DFT results

WZ indium monophosphide, hole transport | PBEsol on HSE06 bands + spin-orbit coupling | high-energy cut-off of the phonon spectrum: 42 meV
NiAs-type PtSb in P63/mmc | PBEsol + spin-orbit coupling | high-energy cut-off of the phonon spectrum: 25 meV